Calculated properties

| crystal | symmetry | functional | result |
|---|---|---|---|
| Ag6 As6 Gd1 Li1 O24 Sr4 | P-1, no. 2 | r²SCAN | unit-cell volume (Z = 1) 611.5 Å³ |
| Sn2 Te3 | R-3m, no. 166 | vdW-DF3-opt2 | unit-cell volume (hexagonal axes, Z = 3) 471.4 Å³ |
| Br1 Cs1 O6 Pd1 | P312, no. 149 | HSE | unit-cell volume 146.9 Å³; number of formula units Z 1; volume per atom 16.32 Å³ |
| Mo2 Ta1 Ti1 | P2/m, no. 10 | r²SCAN | unit-cell volume (4 atoms) 65.15 Å³; volume per atom 16.29 Å³ |
| Cu2 Ga2 S3 Se1 | C2, no. 5 | PET-OMAD-S (machine-learned potential) | unit-cell volume 304.2 Å³; number of formula units Z 2 |
| HfZrIr4 | F-43m | MS-B86bl | unit-cell volume 394.9 Å³; number of formula units Z 4 |
| C1 Sb1 Sc2 | P6$_3$/mmc, no. 194 | TM | unit-cell volume 141.6 Å³; number of formula units Z 2 |
| As1 Ga2 In3 N4 | R3m, no. 160 | MACE-MPA-0 (machine-learned potential) | unit-cell volume (hexagonal axes) 496.0 Å³; number of formula units Z 3 |
| ordered Hf$_{0.5}$Ti$_{0.5}$Ta$_3$Si$_2$ | Amm2, no. 38 | DFT-LDA | unit-cell volume 377.1 Å³; number of atoms in the cell 24 |
| As1 Cs1 Li2 | R-3m, no. 166 | PBEsol+D3(BJ) | unit-cell volume (hexagonal axes) 300.3 Å³; number of atoms in the cell 12 |
| Ga3AlBi3N | Pmm2 | GGA-PBEsol | unit-cell volume (Z = 1) 186.4 Å³ |
| Cr1 Mn1 | P4/nmm, no. 129 | GGA-PBEsol | unit-cell volume 43.14 Å³; number of atoms in the cell 4 |